DFT results

Within r2SCAN, NiAu₂Zn₄ [No. 139] is found to have an energy above hull of 60 meV/atom, a cohesive energy of 2.65 eV/atom, a states at Fermi level of 0.36 per eV per atom, an unenhanced Sommerfeld coefficient of 6.02 mJ/(mol K²), a density of 11.11 g/cm³ and a formation energy with spin-orbit coupling of -0.174 eV/atom.

ordered Sc₀.₅Al₀.₅N [No. 33] was studied in r2SCAN, harmonic, where its vibrational entropy at 298 K by r2SCAN equals 26.8 J/(mol K), its highest phonon at Γ without the LO shift by r2SCAN equals 745 cm⁻¹, its most imaginary phonon (negative, or 0 if there is none) by r2SCAN equals 0 cm⁻¹, its lowest optical phonon at Γ (negative if imaginary) by r2SCAN equals 164 cm⁻¹, its mean phonon frequency by r2SCAN equals 451 cm⁻¹ and its zero-point energy by r2SCAN equals 83.8 meV per atom.

Pd3Cu2In2 [C2/m] was studied in r2SCAN, where its energy above hull equals 67 meV/atom, its cohesive energy equals 3.91 eV/atom, its states at Fermi level equals 0.33 per eV per atom, its unenhanced Sommerfeld coefficient equals 5.39 mJ/(mol K²) and its density equals 10.38 g/cm³.

Within r2SCAN+rVV10, Ba₂MgAs₂ [No. 36] is found to have a vibrational entropy (50 K) of 30.0 J/(mol K), a vibrational entropy (100 K) of 81.5 J/(mol K), a vibrational entropy (200 K) of 154.5 J/(mol K), a vibrational entropy (298 K) of 201.5 J/(mol K), a vibrational entropy (600 K) of 287.0 J/(mol K) and a vibrational entropy (1000 K) of 350.0 J/(mol K).

Co2Ni5Cu2 [C2/m] was studied in r2SCAN, where its energy above hull equals 51 meV/atom, its cohesive energy equals 4.46 eV/atom, its states at Fermi level equals 0.79 per eV per atom, its unenhanced Sommerfeld coefficient equals 16.65 mJ/(mol K²) and its density equals 9.24 g/cm³.

Mn2FeCoP2 [Pmc21] was studied in r2SCAN, where its energy above hull equals 12 meV/atom, its cohesive energy equals 4.35 eV/atom, its states at Fermi level equals 0.44 per eV per atom, its unenhanced Sommerfeld coefficient equals 6.18 mJ/(mol K²) and its density equals 6.79 g/cm³.

Within PBEsol+DMFT, MnW₃Fe₂B₄ [No. 38] is found to have an electronic heat capacity coefficient γ of 94.28 mJ/(mol K²).

Within r2SCAN, Sr₂NiSn₃ [No. 69] is found to have an energy above hull of 70 meV/atom, a cohesive energy of 3.55 eV/atom, a states at Fermi level of 0.48 per eV per atom, an unenhanced Sommerfeld coefficient of 6.78 mJ/(mol K²), a density of 5.58 g/cm³ and a formation energy with spin-orbit coupling of -0.543 eV/atom.

Be6SiO8 [P-42m] was studied in r2SCAN, quasi-harmonic to first order, at constant pressure, with the electrons' part, if any, where its heat capacity at constant pressure at 300 K by r2SCAN equals 200 J/(mol K).

Within r2SCAN, Sr₂Ag₉Zn₆ [No. 191] is found to have an energy above hull of 103 meV/atom, a cohesive energy of 2.33 eV/atom, a states at Fermi level of 0.32 per eV per atom, an unenhanced Sommerfeld coefficient of 12.9 mJ/(mol K²) and a density of 7.16 g/cm³.

CaNiPdAs₂ [No. 119] was studied in r2SCAN, where its energy above hull equals 54 meV/atom, its cohesive energy equals 4.03 eV/atom, its states at Fermi level equals 0.41 per eV per atom, its unenhanced Sommerfeld coefficient equals 4.85 mJ/(mol K²) and its density equals 6.66 g/cm³.

Cr4RuIr3 [I4/mmm] was studied in r2SCAN, where its energy above hull equals 53 meV/atom, its cohesive energy equals 5.34 eV/atom, its states at Fermi level equals 1.23 per eV per atom, its unenhanced Sommerfeld coefficient equals 23.28 mJ/(mol K²), its density equals 13.56 g/cm³ and its formation energy with spin-orbit coupling equals -0.137 eV/atom.